| crystal | method | BTE-calculated LTC along the a axis at 300 K using r2SCAN+U [W/m-K] | lattice contribution to the thermal conductivity along b at 300 K (Peierls–Boltzmann equation, r2SCAN with a Hubbard U correction) [W/m-K] | r²SCAN+U Boltzmann transport lattice thermal conductivity κ_lat along [001] at 300 K [W/m-K] | lattice thermal conductivity along the most conductive direction at 300 K (BTE, r2SCAN+U) [W/m-K] | phonon mean free path at 50% cumulative lattice thermal conductivity at 300 K (BTE, r2SCAN+U) [nm] | average κ_L at 300 K without isotope scattering (r2SCAN+U, phonon BTE) [W/m-K] | measured |
|---|---|---|---|---|---|---|---|---|
| tetragonal PbTiO3 | r2SCAN+U | 6.67 | 6.67 | 3.78 | 6.67 | 24.3 | 5.72 | thermal conductivity = 2 W/(m K) (single crystal) |